At the DFT-LDA level, CuCo4Ti (F-43m) (remark: doubtful: it includes the strain energy of another functional's geometry) shows a formation energy from the elements of -0.12 eV atom⁻¹.
According to DFT (r2SCAN), FeCo5Ir6 (P2/m) has a ρλ figure of merit along the worst transport axis of 13.3 ×10⁻¹⁶ Ω m².
At the hybrid DFT (HSE06) level, SnSr3H2 (Cmcm) shows a theoretical energy gap of 0.56 eV.
At the DFT (PBEsol) level, CaGe4O9 (C2) shows an electron effective mass of 0.35 mₑ.
At the DFT (r2SCAN) level, GaMg6AgSe8 (P-42m) shows a theoretical density of 3.82 g/cc and a cohesive energy (E_coh) of 3.49 eV atom⁻¹.
According to hybrid DFT (HSE06), InVZr2 (P4/mmm) has a theoretical energy gap of 0.00 eV.
At the DFT (r2SCAN) level, a random alloy of Nb3Te0.25Sb0.75 (Pm-3n) shows a volume per atom of 18.4 Å³/atom.
According to DFT (r2SCAN), BeSrAsF (P4/nmm) has an energy above the convex hull of 0.0 meV/atom, a cohesive energy (E_coh) of 4.43 eV atom⁻¹ and a theoretical density of 4.56 g/cc.
At the DFT (r2SCAN) level, RuLi3O4 (P2/c) shows a c_v at 298 K of 0.809 kJ/(kg K).
At the hybrid DFT (HSE06) level, the (010) surface of C20H31N8O11V3Zn2 (P1) (ending in C over O, 3 H (out of 4 H) and N, from the bulk band edges) shows a VBM depth below vacuum of 7.11 eV.
According to DFT (r2SCAN), PdNbTi2 (P4/mmm) has an electron occupation of the 3d subshell per titanium atom of 2.8, a barycentre of the filled part of the Ti 3d band referenced to the Fermi energy of -1.45 eV, an electron occupation of the 4d subshell per niobium atom of 4.6, a barycentre of the filled part of the Nb 4d band referenced to the Fermi energy of -1.41 eV, an electron occupation of the 4d subshell per palladium atom of 9.1 and a barycentre of the filled part of the Pd 4d band referenced to the Fermi energy of -3.98 eV.
According to r2SCAN+U, Zn2MnO4 (P4322) (at 600 K) has a lattice thermal conductivity along the a axis of 5.4 W/(m·K), a κ_L along b of 5.4 W/(m·K) and a lattice thermal conductivity along the c axis of 6.1 W/(m·K).